| Crystal | Method | Ideal work of separation [J m-2] | Shortest nearest-neighbor distance across the interface [Å] | CPD [eV] |
|---|---|---|---|---|
| Sn(110)/FePd(101) interface | r2SCAN+rVV10 | 2.33 | 2.57 | -0.198 |